{"compound": "Na2AgSbBr6", "space_group": "No. 12", "method": "HSE06", "calculated E_gap [eV]": 3.16}
{"compound": "β-Ga2O3", "space_group": "C2/m", "system": "(100) surface, 17.9 Å film", "observed": "bulk Ga2O3 (β, C2/m): optical gap 4.7 eV (single crystal, (100) face, UV transmission)", "method": "HSE06@PBE", "calculated E_gap [eV]": 3.96}